{"compound": "CuSi4P3", "space_group": "Cm", "method": "r2SCAN meta-GGA", "net moment per formula unit [μB]": 0.00}
{"compound": "FO7Ta3", "space_group": "No. 13", "method": "r2SCAN+rVV10", "net moment per formula unit [μB]": 0.00}
{"compound": "B16IrO48Rh15", "space_group": "No. 148", "method": "B3LYP", "net moment per formula unit [μB]": 0.00}
{"compound": "CLiSc", "space_group": "No. 62", "method": "HSE06 hybrid DFT", "net moment per formula unit [μB]": 0.00}
{"compound": "Co2Fe5Ni3", "space_group": "No. 10", "method": "DFT-LDA", "remark": "another spin order may be lower", "net moment per formula unit [μB]": 17.73}
{"compound": "Hf5Si3", "space_group": "I4/mcm", "method": "GGA-PBEsol", "net moment per formula unit [μB]": 0.00}
{"compound": "BrCs2F5KMo", "space_group": "No. 107", "method": "r2SCAN meta-GGA", "remark": "another spin order may be lower", "net moment per formula unit [μB]": 3.0}
{"compound": "La3NOSe2", "space_group": "No. 12", "method": "r2SCANh", "net moment per formula unit [μB]": 0.00}